Calculated properties

According to DFT (LDA), Ta2O5 in Pbam has a unit cell volume (Z = 2) of 233.0 Å³.
According to DFT-PBEsol, CsRbNaAs in P6_3mc has a unit cell volume (8 atoms) of 296.0 Å³.
At the DFT-PBE level, GaAlPSb in Pmm2 shows a unit cell volume of 101.3 Å³ and a number of formula units Z of 1.
According to DFT-r2SCAN, FeCoRhGa in F-43m has a unit cell volume (Z = 4) of 201.4 Å³ and a volume per atom of 12.59 Å³.
At the DFT-HSE06 level, Cs2K4SeS2 in P-3m1 shows a unit cell volume (Z = 1) of 352.9 Å³.
At the r²SCAN+rVV10 level, CsAg2IBr2 in P2_1/m shows a unit cell volume (12 atoms) of 401.6 Å³.
At the DFT-r2SCAN level, WZn7 in Fm-3m shows a unit cell volume (Z = 4) of 456.3 Å³.
According to PET-OMat-S (machine-learned potential), TiTaSi4 in F222 has a unit cell volume (24 atoms) of 346.8 Å³ and a volume per atom of 14.45 Å³.